{"formula": "Pd₆VZr", "sg": "No. 123", "xc": "r2SCAN", "volume [Å³ per atom]": 15.3}